{"compound": "MnCoNi10", "space_group": "C2/m, #12", "method": "r2SCAN", "remark": "another spin order may be lower", "net moment [μB/formula unit]": 12.76}
{"compound": "Sc2FeCo5B2", "space_group": "P4/mbm, #127", "method": "r2SCAN", "net moment [μB/formula unit]": 4.92}
{"compound": "Co3InN", "space_group": "Pm-3m, #221", "method": "LDA (VWN)", "net moment [μB/formula unit]": 2.21}
{"compound": "half-Heusler ScNiSb", "space_group": "F-43m, #216", "method": "r2SCAN", "net moment [μB/formula unit]": 0.00}
{"compound": "NaGd2Os5Si5", "space_group": "P4/nmm, #129", "method": "r2SCAN", "remark": "the magnetic order is undecided", "net moment [μB/formula unit]": 14.49}
{"compound": "NaYbS2", "space_group": "R-3m, #166", "method": "vdW-DF-cx", "remark": "in its own antiferromagnetic order", "net moment [μB/formula unit]": 0.00}
{"compound": "Cs2La2(SeO3)(TeO3)I4", "space_group": "Pm", "method": "HSE06", "net moment [μB/formula unit]": 0.00}
{"compound": "CaCe(AsO4)2", "space_group": "I-4m2, #119", "method": "r2SCAN+rVV10", "net moment [μB/formula unit]": 0.00}
{"compound": "La2Ni3Bi4", "space_group": "P4mm, #99", "method": "r2SCAN+rVV10", "net moment [μB/formula unit]": 0.00}
{"compound": "Si4O7Te", "space_group": "Cmc21, #36", "method": "r2SCAN", "net moment [μB/formula unit]": 0.00}
{"compound": "Co4GeP3", "space_group": "Pm, #6", "method": "r2SCAN", "remark": "the magnetic order is undecided", "net moment [μB/formula unit]": 0.45}
{"compound": "FeCo6", "space_group": "R-3, #148", "method": "revTPSS", "net moment [μB/formula unit]": 12.7}
{"compound": "AlSi2P5", "space_group": "Cmc21", "method": "r2SCAN", "net moment [μB/formula unit]": 0.00}
{"compound": "AlSbO3", "space_group": "R3m", "method": "r2SCAN+rVV10", "net moment [μB/formula unit]": 0.00}
{"compound": "CuAsF5", "space_group": "C2/c, #15", "method": "r2SCAN+D4", "remark": "not the ground state", "net moment [μB/formula unit]": 1.00}
{"compound": "URhIn", "space_group": "P-62m, #189", "method": "MS0", "remark": "other calculations of this phase find no net moment", "net moment [μB/formula unit]": 1.92}